DFT results

Within PET-OMAD-S (machine-learned potential), orthorhombic perovskite O3SrZr [Pnma] (uniaxial [100] strain of +2.4%) is found to have an E_strain of 4.803 meV/atom and a uniaxial stress (tension positive) of 4.671 GPa.
Cl6CsLiTi [P312] was studied in r2SCAN+rVV10, where its hull distance equals 56 meV/atom, its cohesion energy equals 3.75 eV per atom and its volumetric mass density equals 2.48 g/cm³.
Within DFT-r2SCAN, Zn2PdO4 [Imma] (at 300 K) is found to have a lattice thermal conductivity along the a axis of 13 W/(m·K), a κL along b of 21 W/(m·K) and a κph ∥ c of 15 W/(m·K).
Within DFT-r2SCAN, CCoFeGe2La2 [Cm] is found to have a ρλ figure of merit along the worst transport axis of 74.9 ×10⁻¹⁶ Ω m².
A S monovacancy in MgS3Zn2 [Imm2] (crystallographic site 4d, (x, y, z) = (0, 0.17, 0.26)) was studied in r2SCAN with HSE06 band edges, where its unpaired-electron count n_unp at a net charge of +2 equals 0.00, its unpaired-electron count n_unp at a net charge of 0 equals 0.00, its unpaired-electron count n_unp at a net charge of -1 equals 1 and its unpaired-electron count n_unp at a net charge of -2 equals 0.00.
Fe2Ir3Ni [Cmmm] was studied in DFT-r2SCAN, where its formation energy equals -0.10 eV per atom.
AsBrCF6NS3 [P-1] was studied in r2SCAN+rVV10, where its hull distance equals 107 meV/atom, its cohesion energy equals 3.63 eV per atom and its volumetric mass density equals 3.00 g/cm³.
zircon-type CrLuO4 (u: 10.0, double counting: following, kelvin: 600) was studied in r2SCAN+DMFT at 600 K with U = 10 eV, where its DMFT magnetic-ion character of the band-edge states (lesser of the two edge values, 0 if there is no gap or a broad band defines it) equals 0.00 %.
Bi on O's site in Ba4Bi2O [I4mm] was studied in DFT-HSE06 (remark: further charges may be stable), where its trap level Et − Ev (+3/+1) equals 0.33 eV, its trap depth Ec − Et (+3/+1) equals 0.74 eV, its trap level Et − Ev (+1/0) equals 0.54 eV and its trap depth Ec − Et (+1/0) equals 0.53 eV.
Within DFT-r2SCAN, VCoRuAl [F-43m] is found to have a V 3d partial density of states at the Fermi level per eV per V atom of 0.94, a Co 3d partial density of states at the Fermi level per eV per Co atom of 0.47, a Ru 4d partial density of states at the Fermi level per eV per Ru atom of 0.33 and an Al 3p partial density of states at the Fermi level per eV per Al atom of 0.17.
Lu2RuNi3 [R-3m] (-3.6% biaxial strain in the (10-10) plane, other dimensions held) was studied in PET-OMat-S (machine-learned potential) (remark: without LO-TO splitting), where its highest optical phonon frequency at Γ equals 334 cm⁻¹.
CdZnO2 [Pmmn] was studied in DFT-PBEsol, where its volumetric mass density equals 7.633 g/cm³, its nearest-neighbor distance averaged over all atoms equals 2.156 Å, its lattice parameter a equals 3.125 Å, its b-axis length equals 4.564 Å, its c equals 6.400 Å and its average Cd-site bond length (6 nearest neighbors) equals 2.330 Å.
Ca2PtSb [P21/m] was studied in r2SCAN+rVV10, where its ε″ (interband, 0.5 eV) equals 15, its ε″ (interband, 0.75 eV) equals 7.7, its ε″ (interband, 1 eV) equals 8.5, its ε″ (interband, 1.25 eV) equals 9.4, its ε″ (interband, 1.5 eV) equals 11 and its ε″ (interband, 2 eV) equals 18.
Ca2Ir2Mn [C2/c] was studied in DFT-r2SCAN, where its DOS(EF) (with SOC) equals 0.66 per eV per atom and its cohesive energy including spin-orbit coupling equals 4.46 eV per atom.
Within DFT-r2SCAN, La2Au4Zn5 [Fmmm] is found to have a real part of the dielectric function at 633 nm of -4.3 and an imaginary permittivity ε″ at 633 nm of 18.
Within DFT-PBEsol, Bi2Cu2O8Sr3 [Ccc2] is found to have a volumetric mass density of 6.75 g/cm³, an energy relative to competing phases of 23 meV/atom and a Fermi-level density of states of 0.13 per eV per atom.
Within r2SCAN+rVV10 shifted to the HSE06 gap, AgLiTe2Tl2 [Ibam] is found to have a calculated absorption onset relative to the band gap of 0.69 eV, an E_onset (direct absorption, α = 10/μm) of 2.02 eV, a direct optical absorption coefficient α at λ = 589 nm of 15 per μm and a maximum theoretical PV efficiency for a 0.5-micrometer-thick absorber (direct absorption only) of 16.0 %.
In2SSe [P-6m2] was studied in r2SCAN+rVV10, where its bulk modulus B0 equals 30 GPa.
VRh2Pd [P4/mmm] was studied in DFT-r2SCAN, where its ρ0λ along c equals 8.816 10⁻¹⁶ Ω m².
Dy3CuSiSe7 [P63] was studied in DFT-HSE06, where its high-frequency relative permittivity equals 7.64, its refractive index n equals 2.76, its birefringence δ equals 0.048, its below-gap reflectance equals 0.220 and its electronic polarisability equals 45.3 Å³ per formula unit.
TiCu2P [I41/amd] was studied in DFT-r2SCAN (remark: without LO-TO splitting), where its highest optical phonon frequency at Γ equals 366 cm⁻¹.
A neutral Pt vacancy (site 2 of 3) in Pt2AgSe4 [P2/m] (28-atom cell, from the pure elements) was studied in PET-OMat-S (machine-learned potential), where its ΔEf equals 1.68 eV.
Al3GePt4Y2 [P-4m2] was studied in DFT-r2SCAN, where its real part of the dielectric function at 633 nm equals -5.9 and its imaginary permittivity ε″ at 633 nm equals 13.
Within DFT-r2SCAN, Pt7Al3 [C2/m] is found to have a D(EF) of 0.37 per eV per atom.
Electrons in AgF5Se [Cc] was studied in r2SCAN with spin–orbit coupling, where its Seebeck coefficient at room temperature and a carrier concentration of 1e+18 cm⁻³ equals -601 μV/K, its Seebeck coefficient at room temperature and a carrier concentration of 1e+19 cm⁻³ equals -404 μV/K, its Seebeck coefficient at room temperature and a carrier concentration of 1e+20 cm⁻³ equals -213 μV/K and its Seebeck coefficient at room temperature and a carrier concentration of 1e+21 cm⁻³ equals -68 μV/K.
Within HSE06 with spin–orbit coupling, electrons in BeS4Zn3 [R3m] is found to have a (PF/τ)_max (300 K) of 7.4 ×10¹⁰ W/(m K² s) and a (PF/τ)_max (600 K) of 24 ×10¹⁰ W/(m K² s).
Within r2SCAN+rVV10 with HSE06 band edges, Se vacancy in Sr2TbAlSe5 [Cmc21] (site 4a at 0 0.5 0.91) (remark: further charges may be stable; 4f levels left out) is found to have a trap level Et − Ev (+2/+1) of 1.24 eV, a trap depth Ec − Et (+2/+1) of 1.22 eV, a trap level Et − Ev (+1/0) of 1.29 eV and a trap depth Ec − Et (+1/0) of 1.17 eV.
The (10-16) surface of Fe7Co2 [P-3m1] was studied in DFT-r2SCAN, where its γ_surf equals 2.79 J/m².
AlCHf2 [R3m] was studied in DFT-PBEsol, where its C13 equals 68.83 GPa, its C33 equals 265.1 GPa, its C44 equals 99.29 GPa, its intraband plasma frequency ωp (isotropic average) equals 3.825 eV, its bare in-plane plasma frequency ωp,ab equals 4.582 eV and its c-axis Drude plasma frequency equals 1.384 eV.
Au2GaSn8 [C2/m] was studied in DFT-r2SCAN, where its average volume of gold atoms by Bader partitioning equals 25.9 Å^3, its average volume of gallium atoms by Bader partitioning equals 20.3 Å^3 and its average volume of tin atoms by Bader partitioning equals 26.9 Å^3.
melilite-type Ge2O7Sr2Zn was studied in DFT-r2SCAN, where its electric field gradient Vzz at Sr equals -6.34 ×10²¹ V/m², its ηQ(Sr) equals 0.12, its absolute value of the nuclear quadrupole coupling constant of strontium equals 46.8 MHz, its position of the highest-frequency peak in the strontium NQR spectrum equals 7.79 MHz, its electric field gradient Vzz at Zn equals 2.10 ×10²¹ V/m² and its ηQ(Zn) equals 0.00.
Within r2SCAN with HSE06 band edges, As on the Al site in Al2As3Ga [Cc] (Wyckoff position 4a (0.5, 0.08, 0.5)) is found to have an emission FWHM at room temperature for hole capture in charge state 0 of 0.20 eV.